Crystal	Space group	System	Theory	Remark	Surface energy σ [J/m^2]
TaON	R-3m	(0001) surface	r2SCAN+D4	-	0.13
CuMoSe2F	P-6m2	(0001) surface	r2SCAN	-	0.04
rutile-type RuO2	-	(101) facet	PBE	-	1.22
tetragonal RaIr2Si2	I4/mmm	(001) facet	r2SCAN	-	0.78
orthorhombic CoFe	Cmmm	(010) facet, 4.0 Å thin film	EAM (force field)	-	1.80
AuAlSn2	P-3m1	(11-20) surface, 4.5 Å film	PBE	doubtful: it includes the strain energy of another functional's geometry	0.56
Pt3B12S8	R-3m	(01-12) surface	r2SCAN	-	0.93
hexagonal CsTa2Se4	P-6m2	(0001) facet	PBE	-	0.19
C14 Laves phase Mg2Cu3Si	-	(0001) facet	r2SCAN	-	1.52
La2InGe2	P4/mbm	(110) surface	PBE	-	0.81
hexagonal LiLaGe	P-62m	(10-10) facet	PBE	-	0.99
orthorhombic Ba2Pt2Al	Immm	(001) facet	PBE	-	0.34
NaSnN	P63mc	(0001) surface	r2SCAN+rVV10	may be polar	1.06
monoclinic MgCd2C3N6	C2/m	(010) facet, 10.3 Å thin film	r2SCAN	-	0.61
orthorhombic PtNiGeSi	Pmc2_1	(010) facet, 6.0 Å thin film	PBE	-	1.66
MgHgS2	R3m	(11-20) surface, 4.1 Å film	PBEsol+D3(BJ)	-	0.59